When n-type carriers in hexagonal KCa(CO₃)F (space group P6̄m2, no. 187) is calculated with HSE06 + spin-orbit coupling, the peak thermoelectric power factor per relaxation time at room temperature is 3.3 ×10¹⁰ W/(m K² s), the peak thermoelectric power factor per relaxation time at 600 K is 9.1 ×10¹⁰ W/(m K² s) and the peak thermoelectric power factor per relaxation time at 900 K is 16 ×10¹⁰ W/(m K² s).